{"formula": "Ba2SnTe3", "sg": "P-3m1", "case": "neutral Li interstitial, 24-atom cell", "xc": "r2SCAN", "greatest distance moved by any host atom [Å]": 0.251}
{"formula": "AlRbCs₂Cl₆", "sg": "Fm3̄m, No. 225", "case": "neutral point defect Rbᵢ, supercell of 30 atoms", "xc": "HSE06", "greatest distance moved by any host atom [Å]": 1.343}